[r2SCAN meta-GGA] FeAlCa₆O₂ in Fm-3m, no. 225: unit cell volume = 896.3 Å³, number of formula units Z = 4, volume per atom = 22.41 Å³
[DFT (PBEsol)] Pt₂Al₃ in P-3m1, no. 164: unit cell volume = 79.38 Å³, number of formula units Z = 1
[PET-MAD-S 1.6 (machine-learned potential)] InB₄NAs₄ in R3m, no. 160: unit cell volume (hexagonal axes, Z = 3) = 424.4 Å³, volume per atom = 14.15 Å³
[r2SCAN+rVV10] Pt3Pb2Se2 in Cmcm: unit cell volume = 630.6 Å³, number of formula units Z = 4